Simulation summary

Au13Ga2 (P-1) by r2SCAN -> unit cell volume (Z = 1) 269.2 Å³, volume per atom 17.95 Å³
Ca2MgRh2 (C2/m) by HISS -> unit cell volume (10 atoms) 212.6 Å³